| Crystal | Space group | Case | Method | Net magnetic moment [μB per atom] |
|---|---|---|---|---|
| InLa12Ge5 | Immm, #71 | - | r2SCAN meta-GGA | 0.00 |
| FeMn3Hf2 | - | (10-10) surface slab, about 12 Å thick (on the ordered crystal's own axes), with Co for the outermost Mn | DFT (PBEsol) | 0.52 |